Simulation summary

AgScY2N in No. 123 by DFT (r2SCAN) → elastic constant C11 172 GPa, elastic constant C12 37.6 GPa, elastic constant C13 57.5 GPa, elastic constant C33 217 GPa, elastic constant C44 56.9 GPa, elastic constant C66 58.4 GPa
TaNbIr2Ge2 in Pm by DFT (r2SCAN) → elastic constant C11 335 GPa, elastic constant C12 128 GPa, elastic constant C13 169 GPa, elastic constant C22 335 GPa, elastic constant C23 169 GPa, elastic constant C33 294 GPa
Ba2CaP2O8 in No. 12 by DFT (r2SCAN) (remark: elastically unstable) → elastic constant C11 90.8 GPa, elastic constant C12 48.6 GPa, elastic constant C13 41.9 GPa, elastic constant C22 110 GPa, elastic constant C23 24.0 GPa, elastic constant C33 101 GPa
RhNb in No. 10 by DFT (r2SCAN) → elastic constant C44 57.6 GPa, elastic constant C15 15.0 GPa, elastic constant C25 -9.6 GPa, elastic constant C46 13.0 GPa